Computed values

We ran GGA-PBEsol on Cu5WSi4 (P4/mmm, No. 123) and found that its unit-cell volume is 128.0 Å³, its number of formula units Z is 1 and its volume per atom is 12.80 Å³. We ran PET-OMat-S (machine-learned potential) on Pb3Zn3S2Se4 (P4mm) and found that its volume of the conventional unit cell (Z = 1) is 301.4 Å³. When YRu(BO3)2 (R-3) is calculated with r²SCAN, the volume of the conventional unit cell (hexagonal axes, 30 atoms) is 315.9 Å³. We ran BEEF-vdW on TaAuZn2 (Cmmm, No. 65) and found that its unit cell volume is 131.9 Å³ and its number of formula units Z is 2. When InGaS2 (R3m) is calculated with SevenNet-0+D3(BJ) (machine-learned potential), the unit cell volume (hexagonal axes) is 282.7 Å³, the number of formula units Z is 3 and the volume per atom is 23.56 Å³. We ran r²SCAN on MgZn7O8 (Cm, No. 8) and found that its cell volume V is 377.9 Å³ and its number of formula units Z is 2. When LaAgMgCd4 (P4/mmm) is calculated with GGA-PBEsol, the volume of the conventional unit cell is 169.6 Å³, the number of formula units Z is 1 and the volume per atom is 24.22 Å³. We ran r²SCAN on Pt2Hf8N7 (R3m, No. 160) and found that its volume of the unit cell (hexagonal axes) is 650.8 Å³, its number of formula units Z is 3 and its volume per atom is 12.76 Å³.